DFT results

At the r2SCAN+DMFT at 600 K with no U on the anions level, RuIrO4 (Cmmm) shows a ratio of DMFT to DFT optical spectral weight up to 0.5 eV of 101 %, a visible light transmittance of a 10 nm film (DMFT) of 76.2 %, an α_sol (flat metal surface, DMFT) of 55 %, an α_DMFT(λ = 633 nm) of 37.0 per μm, a reflectance at a wavelength of 633 nm from dynamical mean-field theory of 43 % and a PM-phase bandgap Eg in the DMFT calculation of optical spectra of 0.0 eV.